Simulation summary

1. Sr2Sb2O7 (space group Imma): r2SCAN+rVV10 volume of the conventional unit cell (44 atoms) 594.9 Å³
2. NaIn3 (space group No. 221): PBEsol unit-cell volume (4 atoms) 98.50 Å³, volume per atom 24.62 Å³
3. Li3BrCl2 (space group No. 164): r²SCAN unit-cell volume (Z = 1) 108.2 Å³
4. BaNiP (space group No. 194): r²SCAN cell volume (Z = 2) 132.1 Å³, volume per atom 22.02 Å³
5. Rb3NdBi2S6 (space group No. 12): r2SCAN+rVV10 cell volume 685.9 Å³, number of atoms in the cell 24
6. YSc2In2N5 (space group No. 12): SevenNet-0 (machine-learned potential) cell volume V (Z = 2) 255.9 Å³
7. RbGaSiF6 (space group F-43m): r2SCAN+rVV10 cell volume V (36 atoms) 541.8 Å³, volume per atom 15.05 Å³
8. In5Ga2PAs6 (space group No. 160): GFN1-xTB (tight binding) volume of the unit cell (hexagonal axes) 1096 Å³, number of formula units Z 3, volume per atom 26.10 Å³
9. Ca8PdAg2 (space group No. 8): r²SCAN volume of the conventional unit cell (Z = 2) 733.0 Å³
10. Y2SnAs (space group Cmcm): r2SCAN+rVV10 unit cell volume 415.8 Å³, number of formula units Z 4
11. InGa (space group Aem2): PBE unit cell volume 405.0 Å³, number of atoms in the cell 16
12. InGa2Sb3 (space group No. 44): PBEsol volume of the unit cell (Z = 2) 365.6 Å³
13. AlIr2O6 (space group Cmmm): r²SCAN unit cell volume 364.3 Å³, number of atoms in the cell 36
14. TaNb3P4 (space group No. 8): r²SCAN cell volume V 246.4 Å³, number of formula units Z 2
15. Ba2SrV2O8 (space group No. 166): r²SCAN conventional cell volume (hexagonal axes, Z = 3) 601.0 Å³, volume per atom 15.41 Å³
16. Ir3Au (space group No. 166): LDA unit cell volume (hexagonal axes, Z = 3) 173.8 Å³
17. HfMoN2 (space group No. 12): r²SCAN cell volume (Z = 4) 171.2 Å³, volume per atom 10.70 Å³
18. Sn8W8O33 (space group No. 1): r2SCAN+U unit cell volume (49 atoms) 665.4 Å³
19. Mo9O26 (space group P2/c): r2SCAN+U cell volume V 1002 Å³, number of atoms in the cell 70
20. half-Heusler YPtBi: r2SCAN+rVV10 unit-cell volume 297.4 Å³, number of formula units Z 4
21. Ca3C (space group Cmme): r²SCAN volume of the conventional unit cell 461.0 Å³, number of formula units Z 4
22. NiFe2VO6 (space group Pc): r²SCAN unit cell volume (20 atoms) 196.8 Å³, volume per atom 9.840 Å³
23. Na3AlF6 (space group P21/c): rVV10 volume of the unit cell 237.0 Å³, number of atoms in the cell 20, volume per atom 11.85 Å³
24. Mn3AlAs3 (space group C2221): r2SCAN+rVV10 cell volume V (56 atoms) 1172 Å³